Simulation summary

r2SCAN+rVV10 run on MoO3·H2O (space group P-1) finished: self-trapping energy EST for electrons = 0.60 eV, separation between the self-trapped electron level and the bottom of the conduction band = 1.49 eV, depth of the self-trapped electron level on Mo = 1.49 eV